[r2SCAN+rVV10] amorphous 50.4Al2O3–40.6SiO2–9ZrO2 (mol%) (remark: a learned potential made the glass): average Al Born effective charge Z* = 2.80 e, average O Born effective charge Z* = -1.81 e, average Si Born effective charge Z* = 3.21 e, average Zr Born effective charge Z* = 4.38 e
[r2SCAN+rVV10] amorphous Si91Ca9 oxynitride with 29% N (remark: a learned potential made the glass): average Ca Born effective charge Z* = 2.36 e, average N Born effective charge Z* = -2.06 e, average O Born effective charge Z* = -1.77 e, average Si Born effective charge Z* = 3.17 e
[r2SCAN+rVV10] amorphous Hf60Y30Al10 oxynitride with 50% N (remark: a learned potential made the glass): average Al Born effective charge Z* = 2.80 e, average Hf Born effective charge Z* = 4.61 e, average N Born effective charge Z* = -3.20 e, average O Born effective charge Z* = -2.64 e, average Y Born effective charge Z* = 3.84 e
[r2SCAN+rVV10] amorphous Sb38S24Te24Se14 (remark: a learned potential made the glass): average S Born effective charge Z* = -2.60 e, average Sb Born effective charge Z* = 3.56 e, average Se Born effective charge Z* = -2.36 e, average Te Born effective charge Z* = -1.72 e
[r2SCAN+rVV10] amorphous Si36N35C29 (mass density 2.756 g cm⁻³) (remark: a learned potential made the glass): average C Born effective charge Z* = -0.84 e, average N Born effective charge Z* = -2.63 e, average Si Born effective charge Z* = 3.23 e
[r2SCAN+rVV10] amorphous Si81Sr19 oxynitride with 56% N (remark: a learned potential made the glass): average N Born effective charge Z* = -2.26 e, average O Born effective charge Z* = -1.94 e, average Si Born effective charge Z* = 3.12 e, average Sr Born effective charge Z* = 2.49 e
[r2SCAN+rVV10] amorphous As48Se52 (remark: a learned potential made the glass): average As Born effective charge Z* = 1.30 e, average Se Born effective charge Z* = -1.20 e
[r2SCAN+rVV10] amorphous Ge34Ga24Se42 (remark: a learned potential made the glass): average Ga Born effective charge Z* = 2.48 e, average Ge Born effective charge Z* = 0.83 e, average Se Born effective charge Z* = -2.08 e
[r2SCAN+rVV10] amorphous 64.9TiO2–21.6La2O3–13.5Nb2O5 (mol%) (remark: a learned potential made the glass): average La Born effective charge Z* = 4.48 e, average Nb Born effective charge Z* = 5.90 e, average O Born effective charge Z* = -2.53 e, average Ti Born effective charge Z* = 4.77 e